Calculations on ZnHgSe<sub>2</sub> (space group P-4m2, tetragonal) with SCAN0 yield a theoretical energy band gap of 1.57 eV.